Simulation summary

crystal, symmetry, theory, result
wurtzite zinc sulfide, -, DFT (PBEsol), cell volume (Z = 2) 77.08 Å³
AlNO4, #4, MACE-MPA-0 (machine-learned potential), unit cell volume (12 atoms) 140.1 Å³
AsKRu, #129, r2SCAN meta-GGA, unit cell volume 178.6 Å³; number of atoms in the cell 6
H6K2Pd, #225, SCAN+rVV10, unit cell volume 518.3 Å³; number of atoms in the cell 36
AsIn8P7, #160, PET-OMAD-S (machine-learned potential), cell volume V (hexagonal axes) 1236 Å³; number of formula units Z 3
O5VW, #107, DFT (PBE), volume of the conventional unit cell (14 atoms) 236.6 Å³
NaCl-type cesium iodide, -, DFT (PBEsol), volume of the unit cell 447.1 Å³; number of formula units Z 4
K3AuO, Cmcm, r2SCAN meta-GGA, unit cell volume 563.4 Å³; number of formula units Z 4
BrH4ILiNaO2, #6, r2SCAN meta-GGA, conventional cell volume (Z = 1) 158.3 Å³
BaFMgP, #129, r2SCAN meta-GGA, unit cell volume 177.6 Å³; number of formula units Z 2
Al5MgSc4, #123, DFT (PBEsol), conventional cell volume (Z = 1) 188.1 Å³
ammonia borane (NH3BH3), #36, r²SCAN+rVV10, conventional cell volume (Z = 4) 237.4 Å³